r2SCAN with HSE06 band edges gives interstitial Si in HfO2 in Pca21 (in the growth that favours it most) an E_f(q = +4, EF = E_VBM) of -9.67 eV, an E_f(q = +3, EF = E_VBM) of -5.10 eV, an E_f(q = 0, EF = E_VBM) of 6.75 eV, an E_f(q = -1, EF = E_VBM) of 11.92 eV and an E_f(q = -2, EF = E_VBM) of 16.38 eV.
r2SCAN with HSE06 band edges gives interstitial S in luzonite Cu3AsS4 (in the growth that favours it most) (remark: further charges may be stable) an E_f(q = 0, EF = E_VBM) of 2.19 eV and an E_f(q = -2, EF = E_VBM) of 4.37 eV.